Calculated properties

r²SCAN run on perovskite KZnF3 in Pm-3m, No. 221 finished: energy above hull = 0.0 meV/atom, cohesive energy = 3.83 eV/atom, density = 4.05 g/cm³; vs observed: density = 4.024 g/cm³ (cubic perovskite, 295 K, X-ray density)
HSE06 run on Sc3S2 in R-3m, No. 166, -1.2% uniaxial strain parallel to [0001] finished: computed band gap = 0.00 eV